At the r2SCAN+rVV10 level, recoil-free γ-ray resonance absorption by antimony-121 in orthorhombic lanthanum chromium triantimonide (LaCrSb3) (No. 57) shows a mean isomer shift against InSb of -0.26 mm/s. According to r²SCAN, recoil-free γ-ray resonance absorption by antimony-121 in monoclinic Cu2Bi3Sb3O14 (No. 12) has a mean isomer shift against InSb of 8.05 mm/s. According to r²SCAN, recoil-free γ-ray resonance absorption by antimony-121 in monoclinic RuFeNb2Sb2 (No. 6) has a mean isomer shift against InSb of 2.99 mm/s. According to r²SCAN, recoil-free γ-ray resonance absorption by antimony-121 in triclinic MnTi3Sb2P6O24 (No. 1) has a mean isomer shift against InSb of -6.75 mm/s.